DFT results

When LaCuGe (space group P-6m2, no. 187) is calculated with r²SCAN with the RPA's correction, the mean energy of a vacancy set including the random-phase approximation correction is 2.15 eV.